According to r²SCAN+rVV10 with HSE06 band edges, hexagonal MoS2(0001)/trigonal GaAsO4(0001) has a valence offset (film less substrate) of 3.01 eV and a conduction offset (film less substrate) of -0.855 eV.
At the hybrid DFT (HSE06) level, Ca2Ta2O7 (Cmcm) shows a calculated least direct gap of 4.43 eV and a calculated band gap with spin-orbit coupling of 4.41 eV.
According to r²SCAN with spin–orbit coupling, mobile electrons in PNF2 (Cmc21, #36) has a highest power factor over relaxation time (300 K) of 17 ×10¹⁰ W/(m K² s), a highest power factor over relaxation time (600 K) of 38 ×10¹⁰ W/(m K² s) and a highest power factor over relaxation time (900 K) of 60 ×10¹⁰ W/(m K² s).
At the DFT (PBEsol) level, CaO2 (Cmcm) shows a lowest optical phonon at the zone centre (negative if imaginary) of 27.20 cm⁻¹.